DFT results

crystal, space group, case, method, remark, result
Al₃GaInN₅, "Imm2, No. 44", "neutral V_Al defect (site 2 of 3), periodic cell with 50 atoms", HSE06, -, calculated widest DOS gap near the Fermi level E_F 1.223 eV; calculated E_gap (HOMO-LUMO) 1.223 eV; total spin moment per cell 3 μB; largest single-site spin moment (m_max) 0.564 μB
BaGe₂, "P-3m1, No. 164", -, HSE06, -, lowest optical-branch frequency at the BZ center (negative for an imaginary mode) 101.1 1/cm
Co₃Ge₂Mn, "P-3m1, No. 164", -, r2SCAN, -, rigidity modulus 66 GPa
Cu₂MoO₄, "Fddd, No. 70", -, r2SCAN, -, self-trapped electron level depth 0.75 eV; E_ST (electron) 0.21 eV; energy gain from electron self-localization on a metal or metalloid atom 0.21 eV
Al₂Cu₂La, "I4/mmm, No. 139", -, r2SCAN, -, Im ε_inter at ħω = 0.5 eV 44; Im ε_inter at ħω = 0.75 eV 37; Im ε_inter at ħω = 1 eV 39; Im ε_inter at ħω = 1.25 eV 20; Im ε_inter at ħω = 1.5 eV 15; Im ε_inter at ħω = 2 eV 15
Hg₂MgTe₄Zn, "R3m, No. 160", -, r²SCAN+rVV10+SOC, -, formation energy from the elements -0.46 eV/atom
Cr₂FeP₃, "Pnma, No. 62", -, PBEsol, the magnetic order is undecided, "maximum local moment m_max 0.29 μB; spontaneous magnetization 0.00 T; unsigned degree of spin polarisation at E_F 0.00 %; lowest energy among non-FM spin configurations, referenced to FM -1 meV per magnetic atom"
Fe₂Pd₈Zn, "C2/m, No. 12", -, r2SCAN, -, zz component of the Fe electric-field-gradient tensor in its principal axis system -1.62 ×10²¹ V/m²; iron electric field gradient (EFG) asymmetry parameter 0.61; zz component of the Zn electric-field-gradient tensor in its principal axis system -1.79 ×10²¹ V/m²; zinc electric field gradient (EFG) asymmetry parameter 0.11; Zn quadrupolar coupling constant C_Q (absolute value) 5.28 MHz; maximum zinc nuclear quadrupole resonance (NQR) frequency 1.58 MHz
LiAlSi, F-43m, at 300 K, r2SCAN, -, third-order anharmonic force in classically sampled thermal configurations as a percent of the harmonic force 19; percentage of the inverse lifetime of heat-carrying phonons due to four-phonon collisions 5; coherences' conductivity κ_C as a percentage of total lattice thermal conductivity 1
AuCu₇, "Fm-3m, No. 225", -, WC, -, isotropic Poisson ratio (VRH) 0.353; polycrystalline longitudinal sound velocity 4.701 km/s; polycrystalline shear wave velocity 2.239 km/s; Debye temperature (elastic) 325.7 K
HfMgO₆Sc₂, "R3, No. 146", -, r2SCAN, -, distance between the nearest hafnium and oxygen atoms 2.03 Å; distance between the nearest scandium and oxygen atoms 2.05 Å; distance between the nearest magnesium and oxygen atoms 2.08 Å
Dy₃AgGeS₇, P6₃, "Ge on the Dy site, in the growth that favours it most", r²SCAN with HSE06 band edges, further charges may be stable, defect formation energy at mid-gap 0.71 eV